a fit to the RPA's screening (on r²SCAN's bands) predicts that tetragonal KLiTe (P4/nmm) has an inverse range of the screening of 1.11 Å⁻¹.
a fit to the RPA's screening (on r²SCAN's bands) gives SrAl2As2O7 (R32) an inverse range of the screening of 1.31 Å⁻¹.